Calculated properties

trigonal Sr3Fe2IrO9 in P-3m1
functional: r2SCAN+U
net moment per formula unit: 0.00 μB

triclinic Sr7Mn4FeSb4O24 in P1
functional: HSE06 hybrid DFT
remark: the magnetic order is undecided
total magnetic moment per formula unit: 12.0 μB

rhombohedral MnSiO3 in R-3
functional: LDA+U
magnetic moment per formula unit: 0.00 μB

Al2SeF4 in Cmcm
functional: r2SCAN+rVV10
net magnetic moment: 0.00 μB per formula unit